Simulation summary

According to r²SCAN, LaPrMgPb (F-43m) has a minimum lanthanum–magnesium bond distance d_min of 3.42 Å, a minimum lanthanum–lead bond distance d_min of 3.42 Å and a minimum praseodymium–magnesium bond distance d_min of 3.42 Å.
At the r2SCAN+rVV10 level, Cs2CdZrS4 (No. 70) shows a minimum zirconium–sulfur bond distance d_min of 2.41 Å, a minimum cadmium–sulfur bond distance d_min of 2.55 Å and a minimum cesium–sulfur bond distance d_min of 3.67 Å.
According to r²SCAN, Y4RhBi (No. 11) has a minimum yttrium–rhodium bond distance d_min of 2.66 Å and a minimum yttrium–bismuth bond distance d_min of 3.18 Å.
At the r2SCAN+U level, olivine-type CaCoGeO4 shows a minimum germanium–oxygen bond distance d_min of 1.75 Å, a minimum cobalt–oxygen bond distance d_min of 2.13 Å and a minimum calcium–oxygen bond distance d_min of 2.29 Å.
At the r2SCAN+U+rVV10 level, MoOBr2 (Immm) shows a minimum molybdenum–oxygen bond distance d_min of 1.90 Å and a minimum molybdenum–bromine bond distance d_min of 2.62 Å.
According to r2SCAN+U, AgNi(SO4)2 (P-1) has a minimum sulfur–oxygen bond distance d_min of 1.45 Å, a minimum nickel–oxygen bond distance d_min of 2.00 Å and a minimum silver–oxygen bond distance d_min of 2.09 Å.
At the r2SCAN+rVV10 level, Pu2Se3 (Pnma) shows a minimum plutonium–selenium bond distance d_min of 2.91 Å.
At the r2SCAN+rVV10 level, alpha-InCl (P213) shows a minimum indium–chlorine bond distance d_min of 2.85 Å.
According to r²SCAN, Co3Rh2 (No. 71) has a d_NN(Co–Co) of 2.54 Å and a minimum cobalt–rhodium bond distance d_min of 2.55 Å.
At the r²SCAN level, CeCu2Sn2 (No. 129) shows a minimum copper–tin bond distance d_min of 2.53 Å and a minimum cerium–copper bond distance d_min of 3.36 Å.
At the r²SCAN level, Ca3Cu9Ga2 (Immm) shows a d_NN(Cu–Cu) of 2.43 Å, a minimum copper–gallium bond distance d_min of 2.45 Å and a minimum calcium–copper bond distance d_min of 2.85 Å.
According to r2SCAN+rVV10, KIn2NpCl6 (R3) has a minimum neptunium–chlorine bond distance d_min of 2.72 Å, a minimum indium–chlorine bond distance d_min of 2.99 Å and a minimum potassium–chlorine bond distance d_min of 3.02 Å.
At the r²SCAN level, Pt4BiP (C2/m) shows a minimum platinum–phosphorus bond distance d_min of 2.24 Å and a minimum platinum–bismuth bond distance d_min of 2.95 Å.
At the r²SCAN level, BaMgZnSn2 (No. 119) shows a minimum magnesium–tin bond distance d_min of 2.85 Å, a minimum zinc–tin bond distance d_min of 2.85 Å and a minimum barium–tin bond distance d_min of 3.71 Å.
According to r²SCAN, Ti4C2PS (No. 187) has a minimum titanium–carbon bond distance d_min of 2.16 Å, a minimum titanium–phosphorus bond distance d_min of 2.51 Å and a minimum titanium–sulfur bond distance d_min of 2.51 Å.
According to r²SCAN, V2WFe (P4/mmm) has a minimum vanadium–iron bond distance d_min of 2.58 Å and a minimum vanadium–tungsten bond distance d_min of 2.63 Å.
According to r²SCAN, HfZrFe (No. 12) has a minimum zirconium–iron bond distance d_min of 2.57 Å and a minimum hafnium–iron bond distance d_min of 2.61 Å.
According to r2SCAN+rVV10, C15H13MnN2O4 (No. 2) has a minimum hydrogen–carbon bond distance d_min of 1.08 Å, a minimum carbon–oxygen bond distance d_min of 1.16 Å, a minimum nitrogen–carbon bond distance d_min of 1.34 Å and a minimum manganese–carbon bond distance d_min of 1.77 Å.
According to r²SCAN, MgPd2Zn (P4/mmm) has a minimum magnesium–palladium bond distance d_min of 2.68 Å and a minimum palladium–zinc bond distance d_min of 2.68 Å.
At the r²SCAN level, TiRu3Al2 (No. 123) shows a minimum ruthenium–aluminum bond distance d_min of 2.59 Å and a minimum titanium–ruthenium bond distance d_min of 2.62 Å.
At the r2SCAN+rVV10 level, Pb3US6 (No. 14) shows a minimum uranium–sulfur bond distance d_min of 2.55 Å and a minimum lead–sulfur bond distance d_min of 2.81 Å.
According to r²SCAN, SrVTeO6 (No. 149) has a minimum tellurium–oxygen bond distance d_min of 1.93 Å, a minimum vanadium–oxygen bond distance d_min of 1.93 Å and a minimum strontium–oxygen bond distance d_min of 2.56 Å.
At the r²SCAN level, CaRu4P3 (No. 123) shows a minimum ruthenium–phosphorus bond distance d_min of 2.28 Å and a minimum calcium–phosphorus bond distance d_min of 3.13 Å.
According to r2SCAN+rVV10, SnSeS (No. 31) has a minimum tin–sulfur bond distance d_min of 2.57 Å and a minimum tin–selenium bond distance d_min of 2.70 Å.
According to r2SCAN+rVV10, ScHf2Te4 (C2/m) has a minimum hafnium–tellurium bond distance d_min of 2.85 Å and a minimum scandium–tellurium bond distance d_min of 2.86 Å.
At the r²SCAN level, Cs4WF10 (No. 79) shows a minimum tungsten–fluorine bond distance d_min of 1.94 Å and a minimum cesium–fluorine bond distance d_min of 2.77 Å.
According to r2SCAN+rVV10, Rb2Hg2SnBr8 (No. 12) has a minimum mercury–bromine bond distance d_min of 2.47 Å, a minimum tin–bromine bond distance d_min of 2.90 Å and a minimum rubidium–bromine bond distance d_min of 3.47 Å.
At the r²SCAN level, La3Al2O7 (No. 139) shows a minimum aluminum–oxygen bond distance d_min of 1.89 Å and a minimum lanthanum–oxygen bond distance d_min of 2.44 Å.
At the r2SCAN+rVV10 level, Rb5TaTl2As4 (No. 62) shows a minimum tantalum–arsenic bond distance d_min of 2.46 Å, a minimum thallium–arsenic bond distance d_min of 2.74 Å, a minimum rubidium–arsenic bond distance d_min of 3.35 Å and a minimum rubidium–thallium bond distance d_min of 3.55 Å.
According to r2SCAN+rVV10, Ba4HgI5 (No. 71) has a minimum barium–mercury bond distance d_min of 3.41 Å and a minimum barium–iodine bond distance d_min of 3.43 Å.
According to r²SCAN, CoIr2Se6 (No. 58) has a minimum cobalt–selenium bond distance d_min of 2.37 Å and a minimum iridium–selenium bond distance d_min of 2.45 Å.
At the r2SCAN+rVV10 level, Cs2Rb3TlI6 (C2/m) shows a minimum thallium–iodine bond distance d_min of 3.59 Å, a minimum rubidium–iodine bond distance d_min of 3.60 Å and a minimum cesium–iodine bond distance d_min of 3.74 Å.